{"compound": "CuC10N3H9Cl2", "space_group": "C2", "method": "r2SCAN+rVV10", "TCW [K]": -1.1}